Computed values

GaCr(BO<sub>3</sub>)<sub>2</sub> (space group R-3) by r2SCAN+U -> 50 K vibrational entropy 2 J/(mol K), 100 K vibrational entropy 16 J/(mol K), 200 K vibrational entropy 65 J/(mol K), 298 K vibrational entropy 116 J/(mol K), 600 K vibrational entropy 242 J/(mol K), 1000 K vibrational entropy 355 J/(mol K)
GaIrS<sub>3</sub> (space group P2<sub>1</sub>/m) by r2SCAN+rVV10 -> 50 K vibrational entropy 11.5 J/(mol K), 100 K vibrational entropy 37.0 J/(mol K), 200 K vibrational entropy 90.0 J/(mol K), 298 K vibrational entropy 131.0 J/(mol K), 600 K vibrational entropy 212.0 J/(mol K), 1000 K vibrational entropy 274.5 J/(mol K)
LaAuSn (space group P6<sub>3</sub>mc) by r²SCAN -> 50 K vibrational entropy 30.0 J/(mol K), 100 K vibrational entropy 67.2 J/(mol K), 200 K vibrational entropy 114.3 J/(mol K), 298 K vibrational entropy 143.1 J/(mol K), 600 K vibrational entropy 194.7 J/(mol K), 1000 K vibrational entropy 232.8 J/(mol K)
YNi5 (space group P6/mmm) by r²SCAN -> 50 K vibrational entropy 12.6 J/(mol K), 100 K vibrational entropy 52.8 J/(mol K), 200 K vibrational entropy 128.4 J/(mol K), 298 K vibrational entropy 181.8 J/(mol K), 600 K vibrational entropy 282.6 J/(mol K), 1000 K vibrational entropy 358.2 J/(mol K)
copper(I) tetrabromoaluminate (CuAlBr4) (space group P-42c) by r2SCAN+rVV10 -> 50 K vibrational entropy 52.2 J/(mol K), 100 K vibrational entropy 114.0 J/(mol K), 200 K vibrational entropy 196.8 J/(mol K), 298 K vibrational entropy 251.4 J/(mol K), 600 K vibrational entropy 352.2 J/(mol K), 1000 K vibrational entropy 427.8 J/(mol K)
La<sub>5</sub>O<sub>2</sub>NS<sub>4</sub> (space group C2/m) by r²SCAN -> 50 K vibrational entropy 32 J/(mol K), 100 K vibrational entropy 110 J/(mol K), 200 K vibrational entropy 252 J/(mol K), 298 K vibrational entropy 355 J/(mol K), 600 K vibrational entropy 553 J/(mol K), 1000 K vibrational entropy 703 J/(mol K)
KPr(SeO<sub>4</sub>)<sub>2</sub> (space group P2<sub>1</sub>/c) by r²SCAN -> 50 K vibrational entropy 26 J/(mol K), 100 K vibrational entropy 86 J/(mol K), 200 K vibrational entropy 192 J/(mol K), 298 K vibrational entropy 274 J/(mol K), 600 K vibrational entropy 449 J/(mol K), 1000 K vibrational entropy 593 J/(mol K)
SmScSi (space group I4/mmm) by r²SCAN -> 50 K vibrational entropy 9.6 J/(mol K), 100 K vibrational entropy 33.0 J/(mol K), 200 K vibrational entropy 72.6 J/(mol K), 298 K vibrational entropy 99.9 J/(mol K), 600 K vibrational entropy 150.3 J/(mol K), 1000 K vibrational entropy 188.1 J/(mol K)
beta-tantalum (Ta) (space group P4<sub>2</sub>/mnm) by r²SCAN -> 50 K vibrational entropy 4.7 J/(mol K), 100 K vibrational entropy 14.8 J/(mol K), 200 K vibrational entropy 29.5 J/(mol K), 298 K vibrational entropy 39.0 J/(mol K), 600 K vibrational entropy 56.1 J/(mol K), 1000 K vibrational entropy 68.7 J/(mol K) [experiment: Ta (Im-3m): standard entropy 9.94 cal/(mol K) (single crystal, 298 K)]
CsBa2Br5 (space group P21/c) by r2SCAN+rVV10 -> 50 K vibrational entropy 89.6 J/(mol K), 100 K vibrational entropy 196.0 J/(mol K), 200 K vibrational entropy 324.8 J/(mol K), 298 K vibrational entropy 403.2 J/(mol K), 600 K vibrational entropy 541.6 J/(mol K), 1000 K vibrational entropy 643.2 J/(mol K)
SrNiTeO<sub>6</sub> (space group P312) by r2SCAN+U -> 50 K vibrational entropy 10.8 J/(mol K), 100 K vibrational entropy 39.6 J/(mol K), 200 K vibrational entropy 101.7 J/(mol K), 298 K vibrational entropy 158.4 J/(mol K), 600 K vibrational entropy 288.9 J/(mol K), 1000 K vibrational entropy 396.9 J/(mol K)
Sr<sub>3</sub>AlP<sub>3</sub> (space group Pnma) by r2SCAN+rVV10 -> 50 K vibrational entropy 21.7 J/(mol K), 100 K vibrational entropy 71.4 J/(mol K), 200 K vibrational entropy 158.9 J/(mol K), 298 K vibrational entropy 220.5 J/(mol K), 600 K vibrational entropy 337.4 J/(mol K), 1000 K vibrational entropy 425.6 J/(mol K)
Zn<sub>3</sub>MnSe<sub>4</sub> (space group P-43m) by r²SCAN -> 50 K vibrational entropy 38.4 J/(mol K), 100 K vibrational entropy 108.0 J/(mol K), 200 K vibrational entropy 218.4 J/(mol K), 298 K vibrational entropy 292.0 J/(mol K), 600 K vibrational entropy 427.2 J/(mol K), 1000 K vibrational entropy 528.8 J/(mol K)
KHoBeF<sub>6</sub> (space group P2<sub>1</sub>/m) by r²SCAN -> 50 K vibrational entropy 18.9 J/(mol K), 100 K vibrational entropy 64.8 J/(mol K), 200 K vibrational entropy 151.2 J/(mol K), 298 K vibrational entropy 217.8 J/(mol K), 600 K vibrational entropy 356.4 J/(mol K), 1000 K vibrational entropy 466.2 J/(mol K)
Nb2C (space group P-3m1) by r²SCAN -> 50 K vibrational entropy 2.4 J/(mol K), 100 K vibrational entropy 13.5 J/(mol K), 200 K vibrational entropy 39.6 J/(mol K), 298 K vibrational entropy 61.2 J/(mol K), 600 K vibrational entropy 106.8 J/(mol K), 1000 K vibrational entropy 143.4 J/(mol K) [experiment: Nb2C (Co2N type): standard entropy 15.3 cal/(mol K) (298 K)]
AgMgRuF6 (space group P-31c) by r²SCAN -> 50 K vibrational entropy 27.0 J/(mol K), 100 K vibrational entropy 75.6 J/(mol K), 200 K vibrational entropy 164.7 J/(mol K), 298 K vibrational entropy 235.8 J/(mol K), 600 K vibrational entropy 378.9 J/(mol K), 1000 K vibrational entropy 490.5 J/(mol K)
Sr<sub>2</sub>CoN<sub>2</sub> (space group I4/mmm) by r²SCAN -> 50 K vibrational entropy 11.0 J/(mol K), 100 K vibrational entropy 42.5 J/(mol K), 200 K vibrational entropy 98.5 J/(mol K), 298 K vibrational entropy 139.0 J/(mol K), 600 K vibrational entropy 218.5 J/(mol K), 1000 K vibrational entropy 280.5 J/(mol K)
TlPdF<sub>3</sub> (space group Pm-3m) by r²SCAN -> 50 K vibrational entropy 37.5 J/(mol K), 100 K vibrational entropy 83.0 J/(mol K), 200 K vibrational entropy 148.0 J/(mol K), 298 K vibrational entropy 192.0 J/(mol K), 600 K vibrational entropy 275.5 J/(mol K), 1000 K vibrational entropy 338.0 J/(mol K)
BaYCuCoO5 (space group P4mm) by r2SCAN+U -> 50 K vibrational entropy 13.5 J/(mol K), 100 K vibrational entropy 52.2 J/(mol K), 200 K vibrational entropy 135.9 J/(mol K), 298 K vibrational entropy 204.3 J/(mol K), 600 K vibrational entropy 345.6 J/(mol K), 1000 K vibrational entropy 456.3 J/(mol K)
stannous sulfate (SnSO4) (space group Pnma) by r2SCAN+rVV10 -> 50 K vibrational entropy 19.2 J/(mol K), 100 K vibrational entropy 49.2 J/(mol K), 200 K vibrational entropy 96.6 J/(mol K), 298 K vibrational entropy 133.2 J/(mol K), 600 K vibrational entropy 214.8 J/(mol K), 1000 K vibrational entropy 284.4 J/(mol K) [experiment: standard entropy 33.12 cal/(mol K) (298 K)]
Cd2V2O7 (space group C2/m) by r²SCAN -> 50 K vibrational entropy 26 J/(mol K), 100 K vibrational entropy 78 J/(mol K), 200 K vibrational entropy 176 J/(mol K), 298 K vibrational entropy 252 J/(mol K), 600 K vibrational entropy 415 J/(mol K), 1000 K vibrational entropy 547 J/(mol K)
Mg3MnN4 (space group Pmn21) by r²SCAN -> 50 K vibrational entropy 4.0 J/(mol K), 100 K vibrational entropy 21.6 J/(mol K), 200 K vibrational entropy 72.8 J/(mol K), 298 K vibrational entropy 122.4 J/(mol K), 600 K vibrational entropy 236.8 J/(mol K), 1000 K vibrational entropy 332.8 J/(mol K)
barium zirconium borate (BaZr(BO3)2) (space group R-3c) by r²SCAN -> 50 K vibrational entropy 19 J/(mol K), 100 K vibrational entropy 58 J/(mol K), 200 K vibrational entropy 131 J/(mol K), 298 K vibrational entropy 190 J/(mol K), 600 K vibrational entropy 322 J/(mol K), 1000 K vibrational entropy 437 J/(mol K)
Ca<sub>5</sub>Ir<sub>3</sub>O<sub>12</sub> (space group P-62m) by r²SCAN -> 50 K vibrational entropy 18 J/(mol K), 100 K vibrational entropy 80 J/(mol K), 200 K vibrational entropy 234 J/(mol K), 298 K vibrational entropy 374 J/(mol K), 600 K vibrational entropy 678 J/(mol K), 1000 K vibrational entropy 922 J/(mol K)